{"formula": "SrMgZn3", "sg": "P42/mmc, tetragonal", "xc": "DFT (r2SCAN)", "modulus of the magnesium nuclear quadrupole coupling e²Qq/h [MHz]": 7.16, "position of the highest-frequency peak in the magnesium NQR spectrum [MHz]": 2.15}
{"formula": "Tl2HgGe2Cl6", "sg": "P-1, triclinic", "xc": "r²SCAN+rVV10", "mean atoms-in-molecules (AIM) basin volume for Tl [Å^3]": 32.0, "mean atoms-in-molecules (AIM) basin volume for Hg [Å^3]": 33.9, "mean atoms-in-molecules (AIM) basin volume for Ge [Å^3]": 18.8, "mean atoms-in-molecules (AIM) basin volume for Cl [Å^3]": 30.3}
{"formula": "Ba4Si3GeO12", "sg": "P1, triclinic", "xc": "hybrid DFT (HSE06)", "computed band gap Eg [eV]": 5.92}
{"formula": "M-type HoTaO4", "xc": "DFT (r2SCAN)", "modulus of elasticity in shear [GPa]": 79.9, "elastic modulus (E) [GPa]": 207, "Poisson's ratio": 0.30, "crystal density [g cm⁻³]": 9.39, "bulk modulus B [GPa]": 169, "A^U": 0.32}
{"formula": "Ba2CuH6", "sg": "I4/mmm, tetragonal", "xc": "DFT (PBEsol)", "remark": "doubtful: it relaxed to a cell whose proportions differ from the given one's by over 8%", "computed band gap Eg [eV]": 0.00}
{"formula": "Sr2Au5Ga2", "sg": "P4/mmm, tetragonal", "xc": "DFT (r2SCAN)", "EFG tensor eigenvalue Vzz for Ga [×10²¹ V/m²]": 2.44, "asymmetry parameter η of the Ga EFG tensor": 0.00, "modulus of the gallium nuclear quadrupole coupling e²Qq/h [MHz]": 10.1, "position of the highest-frequency peak in the gallium NQR spectrum [MHz]": 5.05}
{"formula": "WFeB", "sg": "Pnma, orthorhombic", "case": "dilute-limit Cu incorporation", "xc": "DFT (r2SCAN)", "remark": "it replaces Fe", "solution energy at the solubility limit [eV]": 0.94, "volume change [Å³ per solute atom]": 0.1}
{"formula": "SrMgRh", "sg": "P-62m", "xc": "DFT (r2SCAN)", "EFG tensor eigenvalue Vzz for Sr [×10²¹ V/m²]": -2.94, "asymmetry parameter η of the Sr EFG tensor": 0.07, "modulus of the strontium nuclear quadrupole coupling e²Qq/h [MHz]": 21.7, "position of the highest-frequency peak in the strontium NQR spectrum [MHz]": 3.62, "EFG tensor eigenvalue Vzz for Mg [×10²¹ V/m²]": -0.74, "asymmetry parameter η of the Mg EFG tensor": 0.09}